DFT results

At the HSE level, Mn on Ga's site next to Sn on Ga's site in wurtzite GaN (P63mc) shows a spin magnetic moment in the +2 charge state of 3 μ_B, a spin magnetic moment in the +1 charge state of 4 μ_B and a spin magnetic moment in the 0 charge state of 5 μ_B. According to HSE, a N–N defect pair (N_i–N_i) in m-hafnium oxide (remark: N_i–N_i(-6) can rearrange into a lower defect; N_i–N_i(-6) is lower with its parts further apart; the host may rearrange around N_i–N_i(-6); N_i–N_i(-6) may not be converged) has a spin magnetic moment in the -6 charge state of 0 μ_B. At the HSE level, a Se–O defect pair (Se_Si–O_i) in diamond cubic silicon (Fd-3m) shows a spin magnetic moment in the +2 charge state of 0 μ_B, a spin magnetic moment in the +1 charge state of 1 μ_B and a spin magnetic moment in the 0 charge state of 0 μ_B. At the HSE level, a N–Sn defect pair (N_O–Sn_Ga) in IGZO (InGaZnO4) (P2/m) (ordered alloy phase) (remark: the host may rearrange around N_O–Sn_Ga(+3)) shows a spin magnetic moment in the +3 charge state of 1 μ_B.